r2SCAN gives MgSn3Zr5 (P6_3/mcm) a resistivity times mean free path along worst axis of 50.2 ×10⁻¹⁶ Ω m² and a spin polarisation of current of 3 %.

r2SCAN gives CaPt2Si4 (Pnma) a resistivity times mean free path along worst axis of 81.3 ×10⁻¹⁶ Ω m².

r2SCAN+rVV10 predicts that AsIn2Sr (Amm2) has a resistivity times mean free path along worst axis of 33.8 ×10⁻¹⁶ Ω m².

r2SCAN predicts that InPd3Pt4 (C2/m) has a resistivity times mean free path along worst axis of 11.1 ×10⁻¹⁶ Ω m².

r2SCAN predicts that AsMnPd6 (P4/mmm) has a resistivity times mean free path along worst axis of 16.0 ×10⁻¹⁶ Ω m² and a spin polarisation of current of 0.0 %.

r2SCAN gives Bi3SbTi2 (Fmm2) a resistivity times mean free path along worst axis of 49.2 ×10⁻¹⁶ Ω m².

r2SCAN predicts that Ru2Si2Zr (I4/mmm) has a resistivity times mean free path along worst axis of 16.1 ×10⁻¹⁶ Ω m².

r2SCAN+rVV10 predicts that BiSc4Te3 (Cmmm) has a resistivity times mean free path along worst axis of 15.9 ×10⁻¹⁶ Ω m².

r2SCAN gives Ag4Li2Pd3 (C2/m) a resistivity times mean free path along worst axis of 17.0 ×10⁻¹⁶ Ω m².

r2SCAN gives Ba8Pd2PtRh (Cmmm) a resistivity times mean free path along worst axis of 66.6 ×10⁻¹⁶ Ω m².

r2SCAN gives HfOZr (P2_1/c) a resistivity times mean free path along worst axis of 37.8 ×10⁻¹⁶ Ω m².

r2SCAN predicts that Sc8CP3S3 (R-3m) has a resistivity times mean free path along worst axis of 24.6 ×10⁻¹⁶ Ω m².

r2SCAN gives In3La4Sn (Pmm2) a resistivity times mean free path along worst axis of 69.0 ×10⁻¹⁶ Ω m² and a spin polarisation of current of 40 %.

r2SCAN predicts that AlPd14Sn (P4/mmm) has a resistivity times mean free path along worst axis of 10.5 ×10⁻¹⁶ Ω m².

r2SCAN+rVV10 predicts that Au2La6NO (P2_1/c) has a resistivity times mean free path along worst axis of 34.4 ×10⁻¹⁶ Ω m².

r2SCAN+rVV10 predicts that In3SnSe6 (P21/m) has a resistivity times mean free path along worst axis of 287 ×10⁻¹⁶ Ω m².

r2SCAN gives Mo2NbW3 (Imma) a resistivity times mean free path along worst axis of 9.35 ×10⁻¹⁶ Ω m².

r2SCAN predicts that Mg5Sn2 (Ibam) has a resistivity times mean free path along worst axis of 17.6 ×10⁻¹⁶ Ω m².

r2SCAN gives AlFe8Nb3 (P3m1) a resistivity times mean free path along worst axis of 20.4 ×10⁻¹⁶ Ω m² and a spin polarisation of current of -18 %.

r2SCAN gives CaSn4Sr2Zn3 (P-4m2) a resistivity times mean free path along worst axis of 469 ×10⁻¹⁶ Ω m².

r2SCAN+rVV10 gives LaIrBr (P-3m1) a resistivity times mean free path along worst axis of 709 ×10⁻¹⁶ Ω m².

r2SCAN gives LaNi9Ge2 (I41/amd) a resistivity times mean free path along worst axis of 27.9 ×10⁻¹⁶ Ω m².

r2SCAN predicts that AsHf4Ir (P4/mcc) has a resistivity times mean free path along worst axis of 28.6 ×10⁻¹⁶ Ω m².

r2SCAN predicts that AlPt3Ti2 (Cmmm) has a resistivity times mean free path along worst axis of 21.2 ×10⁻¹⁶ Ω m² and a spin polarisation of current of 23 %.

r2SCAN gives IrNi5Ti2 (Pbam) a resistivity times mean free path along worst axis of 26.4 ×10⁻¹⁶ Ω m² and a spin polarisation of current of -6 %.

r2SCAN gives Ga2YZn4 (Cmmm) a resistivity times mean free path along worst axis of 14.0 ×10⁻¹⁶ Ω m².

r2SCAN predicts that As3P2Sc6Te (C2/m) has a resistivity times mean free path along worst axis of 42.2 ×10⁻¹⁶ Ω m².

r2SCAN+rVV10 gives In4Ga2Bi3 (P-1) a resistivity times mean free path along worst axis of 20.1 ×10⁻¹⁶ Ω m².

r2SCAN gives IrSr2Zn2 (C2/m) a resistivity times mean free path along worst axis of 28.2 ×10⁻¹⁶ Ω m².

r2SCAN gives GaPtY2 (P4/mmm) a resistivity times mean free path along worst axis of 25.1 ×10⁻¹⁶ Ω m².

r2SCAN gives Ti4Mo2C3Sb3 (C2/c) a resistivity times mean free path along worst axis of 24.3 ×10⁻¹⁶ Ω m².

r2SCAN gives Y6CS5 (C2/m) a resistivity times mean free path along worst axis of 20.1 ×10⁻¹⁶ Ω m².